Calculated properties

hexagonal thulium chromium boride Tm5Cr21B4 (P6/mmm)
functional: PBE
formation energy: 0.10 eV/atom

triclinic LiH7S4O16 (P-1)
functional: r2SCAN+rVV10
magnetic moment: 0.00 μB/atom